ScPdGe [P-62m, no. 189] / GGA-PBE / total spin moment per formula unit 0.00 μB
ZnCoS<sub>2</sub> [P-4m2, no. 115] / r²SCAN+rVV10 / net magnetic moment per f.u. 0.00 μB
Rb3Ce3ThSe8 [R-3m] / r²SCAN+rVV10 / net magnetic moment per f.u. 1.00 μB
CsZr<sub>2</sub>N<sub>3</sub> [I4/mmm, no. 139] / GGA-PBE / magnetic moment 0.00 μB per formula unit
TlNi<sub>2</sub>GeO<sub>3</sub>(AsO<sub>4</sub>) [P31c, no. 159] / r²SCAN+U+rVV10 / magnetic moment per formula unit 0.00 μB
cubic AgNiCrF6 [F-43m] / r²SCAN+U / total magnetic moment 5.00 μB/formula unit
CuIn<sub>7</sub>Nb<sub>8</sub>F<sub>48</sub> [R-3, no. 148] / r2SCAN meta-GGA / total magnetic moment 0.00 μB per formula unit
YPtH3 [Pm-3m] / GGA-PBEsol / total spin moment per formula unit 0.00 μB